First-principles data

Formula & Functional & Remark & Calculated E$_{Tauc}$ [eV] & RI at 633 nm \\
\hline
amorphous Si$_{0.61}$Sr$_{0.16}$Al$_{0.13}$Ca$_{0.1}$O$_{x}$ & r2SCAN with HSE06's shift & a learned potential made the glass & 6.452 & 1.573 \\